Zr10GaSb6 (space group P-31m) by DFT (r2SCAN) -> worst-axis resistivity scaling figure of merit ρ_0 × λ 49.6 ×10⁻¹⁶ Ω m²